PET-OMAD-S (machine-learned potential) predicts that SrRuSi2 [P21/m] has a unit-cell volume of 150.8 Å³, a number of atoms in the cell of 8 and a volume per atom of 18.85 Å³.
r2SCAN+rVV10 predicts that tetragonal Ga2SiTe [I-42d, No. 122] has a unit-cell volume of 407.8 Å³, a number of formula units Z of 4 and a volume per atom of 25.49 Å³.
r²SCAN gives orthorhombic AlB [Cmcm, No. 63] a unit-cell volume of 79.28 Å³ and a number of atoms in the cell of 8.
GGA-PBEsol predicts that monoclinic Hf2TiMoC4 [C2/m, No. 12] has a unit-cell volume (16 atoms) of 177.4 Å³.